Calculated properties

1. Fe2OSe in Cmmm: DFT-PBEsol cell volume 105.4 Å³, number of atoms in the cell 8, volume per atom 13.18 Å³
2. AuLa$_{2}$Sr in P4mm: DFT-r2SCAN cell volume (Z = 1) 138.1 Å³
3. Al4CN2S in I-42m: DFT-PBEsol cell volume (Z = 2) 202.0 Å³
4. Sr$_{2}$K$_{5}$Sb$_{3}$ in I4/mmm: DFT (LDA) cell volume (20 atoms) 767.2 Å³
5. Sn$_{2}$HfS$_{6}$ in P$\bar{3}$1m: r2SCAN+rVV10 cell volume 208.7 Å³, number of atoms in the cell 9
6. MgMnSe2 in P-4m2: PET-OMat-S (machine-learned potential) cell volume 105.0 Å³, number of atoms in the cell 4, volume per atom 26.26 Å³
7. HgRuZr$_{2}$ in P4/mmm: DFT (LDA) cell volume (Z = 1) 72.99 Å³
8. PbB2SnO6 in R-3: r2SCAN+rVV10 cell volume (hexagonal axes, 30 atoms) 359.4 Å³
9. Zn$_{3}$Rh in I4/mmm: DFT-r2SCAN cell volume (Z = 4) 214.9 Å³, volume per atom 13.43 Å³
10. wurtzite zinc telluride: bond-order (force field) cell volume (4 atoms) 109.6 Å³, volume per atom 27.41 Å³
11. Co$_{8}$Lu$_{3}$Yb in P$\bar{4}$m2: DFT-PBEsol (remark: doubtful) cell volume 169.0 Å³, number of formula units Z 1, volume per atom 14.08 Å³
12. Nb2CrMn in Fm-3m: PET-OMat-S (machine-learned potential) cell volume 235.3 Å³, number of formula units Z 4
13. OsMoNb$_{2}$ in F$\bar{4}$3m: DFT-r2SCAN cell volume (16 atoms) 258.7 Å³, volume per atom 16.17 Å³
14. Hf4SiC2 in Cmcm: DFT-PBEsol cell volume 423.2 Å³, number of formula units Z 4
15. LuRbFr$_{2}$F$_{6}$ in Fm$\bar{3}$m: DFT-HSE06 cell volume 919.8 Å³, number of formula units Z 4
16. Fe$_{2}$HfP in I4/mmm: DFT-r2SCAN cell volume (8 atoms) 100.4 Å³, volume per atom 12.55 Å³
17. AgGa in Pm-3m: DFT (LDA) cell volume (Z = 1) 32.87 Å³
18. SnGe$_{3}$Te$_{4}$ in Pm: rev-vdW-DF2 cell volume 232.6 Å³, number of atoms in the cell 8
19. C15 ZrMo2 in Fd-3m: DFT-PBEsol cell volume 427.0 Å³, number of atoms in the cell 24
20. Ni3Pt2Ag in Cm: SevenNet-0 (machine-learned potential) cell volume (Z = 2) 164.8 Å³
21. C3H8ClNO4 in P21/c: r2SCAN+D3(BJ) cell volume 606.9 Å³, number of formula units Z 4
22. r-boron monosulfide in R$\bar{3}$m: r2SCAN+rVV10 cell volume (hexagonal axes) 164.6 Å³, number of formula units Z 6, volume per atom 13.72 Å³
23. ThOF2 in P21/c: DFT-PBE cell volume 249.4 Å³, number of atoms in the cell 16
24. PbHgAg$_{2}$S$_{2}$Te$_{2}$ in Fmm2: HSE12+SOC cell volume (32 atoms) 949.9 Å³
25. PtCoRuSi$_{6}$ in Imm2: SevenNet-l3i5 (machine-learned potential) cell volume (18 atoms) 262.1 Å³
26. KFrCl$_{2}$ in R$\bar{3}$m: DFT-r2SCAN cell volume (hexagonal axes) 454.4 Å³, number of atoms in the cell 12
27. α-Zn$_{2}$BaAs$_{2}$: PBE0 cell volume (20 atoms) 467.2 Å³, volume per atom 23.36 Å³
28. Nb3Mo3Al2 in R32: DFT-r2SCAN cell volume (hexagonal axes, 24 atoms) 389.5 Å³
29. Ga$_{6}$Al$_{2}$Te$_{3}$Se$_{3}$S$_{2}$ in Pm: PBE+D3(BJ) cell volume 413.2 Å³, number of formula units Z 1
30. Pb$_{3}$Si$_{7}$ in I$\bar{4}$m2: DFT-PBEsol cell volume (Z = 2) 503.9 Å³
31. CoAgSnSb in Pmn21: DFT-PBE cell volume (8 atoms) 158.1 Å³, volume per atom 19.76 Å³
32. BiSe$_{3}$ in R3m: GFN1-xTB (tight binding) cell volume (hexagonal axes, Z = 3) 268.3 Å³